First-principles data

Task: estimate the r²SCAN result for the vanadium iridium germanide V$_{12}$IrGe$_3$ in Pmmm, orthorhombic.
Answer: vanadium 3d occupation number per atom 4.0, mean energy of the filled vanadium 3d states measured from the Fermi level -1.65 eV, iridium 5d occupation number per atom 7.8, mean energy of the filled iridium 5d states measured from the Fermi level -4.08 eV, germanium 4s occupation number per atom 1.3 and mean energy of the filled germanium 4s states measured from the Fermi level -9.73 eV

Q: What does HSE give for the nickel iron chromium oxide NiFeCrO$_4$ in P2$_1$, monoclinic?
A: The theoretical bandgap is 2.88 eV.

Q: What does r²SCAN give for Na3As in P63/mmc?
A: The E$_f$ is -0.55 eV per atom.
Experimentally, it has a formation enthalpy of -217.7 kJ/mol.

Task: estimate the r²SCAN and r²SCAN+rVV10 result for W$_2$MoSe$_2$S$_4$ in P3m1, trigonal.
Answer: largest electro-optic tensor element r$_{ij}$ 0.69 pm/V, maximum electro-optic figure of merit n³r 7.92 pm/V and largest n³r divided by the dielectric constant along the field 1.55 pm/V

Task: estimate the r²SCAN+U result for CaCr$_2$(PO$_4$)$_2$ in P-1, triclinic.
Answer: 11 component of the elastic stiffness tensor in Voigt notation 127 GPa, 12 component of the elastic stiffness tensor in Voigt notation 61.2 GPa, 13 component of the elastic stiffness tensor in Voigt notation 39.0 GPa, 22 component of the elastic stiffness tensor in Voigt notation 147 GPa, 23 component of the elastic stiffness tensor in Voigt notation 68.8 GPa and 33 component of the elastic stiffness tensor in Voigt notation 148 GPa

Q: What does r²SCAN give for the cerium copper germanide Ce$_2$CuGe$_6$ in Amm2, orthorhombic?
A: The worst-axis ρ$_{0λ}$ is 55.6 ×10⁻¹⁶ Ω m² and the charge-current spin polarization P$_j$ is -16 %.

Q: What does r²SCAN give for the (100) SiO$_2$ surface in P2$_1$/c, monoclinic (terminated by O over Si, from the bulk band edges)?
A: The surface ionization energy is 9.77 eV.
Experiment gives SiO2 (amorphous) a surface ionisation energy of 9.4 eV.

Task: estimate the r²SCAN+rVV10 result for CuH$_8$C$_{10}$O$_4$F$_6$ in P-1, triclinic.
Answer: oxygen 2p occupation number per atom 4.7, O 2p-band center vs. VBM (occupied states) -4.50 eV, fluorine 2p occupation number per atom 5.1 and F 2p-band center vs. VBM (occupied states) -6.37 eV

Q: What does r²SCAN+rVV10 give for the titanium tin telluride TiSnTe$_4$ in P2/m, monoclinic?
A: The DOS(E$_F$) (with SOC) is 0.32 per eV per atom.

Task: estimate the r²SCAN+U+rVV10 result for the cesium strontium manganese chloride CsSrMn$_2$Cl$_8$ in P-3, trigonal.
Answer: volume magnetization μ$_{0M}$ 0.30 T and Fermi-level spin polarization 100 %

Q: What does r²SCAN+rVV10 shifted to the HSE06 gap give for K$_6$Br$_5$F in C2/m, monoclinic?
A: The refractive index extrapolated to infinite wavelength is 1.60, the high-frequency dielectric constant is 2.55, the refractive index at 589 nm is 1.62, the optical birefringence (λ → ∞) is 0.001, the optical birefringence at 589 nm is 0.001 and the Abbe coefficient is 40.

Q: What does r²SCAN give for CaYRhPt in F-43m?
A: The Bader volume averaged over Ca sites is 12.1 Å³, the Bader volume averaged over Y sites is 14.7 Å³, the Bader volume averaged over Rh sites is 25.4 Å³ and the Bader volume averaged over Pt sites is 28.5 Å³.